crystal, symmetry, system, method, remark, result
Sc-Ti-Co compound ScTi3Co4, P4/mmm, -, r2SCAN, -, first-neighbor distance r(Ti–Co) 2.58 angstrom; first-neighbor distance r(Sc–Co) 2.66 angstrom
In2Si2O7, P21/m, lattice fixed to that of Y2Si2O7, EV93, doubtful, harmonic average of the effective mass of holes over crystal directions 4.878 m_0
K2ZnCr2O8·2H2O, C2/c, -, r2SCAN, -, energy above the convex hull 0.0 meV atom⁻¹; cohesive energy (E_coh) 4.22 eV/atom; ρ_calc 2.96 g/cm³
Ba2CdSeO6, Fm-3m, -, r2SCAN, -, theoretical Eg (direct) 0.575 eV
Li-Ru-In compound LiRuIn2, Fm-3m, -, r2SCAN, -, mean Bader basin volume V_Bader of Li 3.4 Å^3; mean Bader basin volume V_Bader of Ru 22.6 Å^3; mean Bader basin volume V_Bader of In 20.8 Å^3
CdI2-type TiTe2, -, "substitutional aluminum on the titanium site (Al_Ti), site fraction 1/9", r2SCAN+SOC, doubtful: it includes the strain energy of another functional's geometry, energy of substitution 1.67 eV
K2TeO3, P-3, "tellurium on the potassium site (Te_K), Wyckoff position 1b at (0, 0, 0.5)", r2SCAN with HSE06 band edges, -, charge-state transition level (+3/+1) referenced to the VBM 1.46 eV; charge-state transition level (+3/+1) under the CBM 3.29 eV; charge-state transition level (+1/-1) referenced to the VBM 2.40 eV; charge-state transition level (+1/-1) under the CBM 2.35 eV; charge-state transition level (-1/-2) referenced to the VBM 3.72 eV; charge-state transition level (-1/-2) under the CBM 1.04 eV
HfZrSn2O6 (hafnium zirconium tin oxide), R-3m, -, r2SCAN+rVV10, -, ρ_calc 7.24 g/cm³; signed distance to the hull of all other phases (positive above) 283 meV atom⁻¹; cohesive energy (E_coh) 6.27 eV/atom
LaCrOS2, Pnma, -, r2SCAN, -, specific heat capacity at room temperature 0.406 J g⁻¹ K⁻¹
Ca-Mg-Pt-In compound CaMgPtIn, Cmc21, -, r2SCAN, -, rigidity modulus 29.6 GPa; Young's modulus 76.8 GPa; ν 0.30; ρ_calc 6.95 g/cm³; hydrostatic bulk modulus 63.4 GPa; A^U 0.89
Hf-Zr-Ga compound Hf2ZrGa, P4/mmm, -, r2SCAN, -, partial DOS of Hf 5d states at EF per eV and Hf atom 0.74; partial DOS of Zr 4d states at EF per eV and Zr atom 0.87; partial DOS of Ga 4s states at EF per eV and Ga atom 0.019; partial DOS of Ga 4p states at EF per eV and Ga atom 0.23
C10H16MoN6, P-1, -, r2SCAN+rVV10, -, energy above the convex hull 215 meV atom⁻¹; cohesive energy (E_coh) 4.59 eV/atom; ρ_calc 1.89 g/cm³